USmBa2O6 (space group I4/m, #87) | r2SCAN+U | total magnetic moment μ_tot excluding 4f electrons: 0.00 μB per formula unit
scheelite-type CrErO4 | r2SCAN+U | total magnetic moment μ_tot excluding 4f electrons: 0.00 μB per formula unit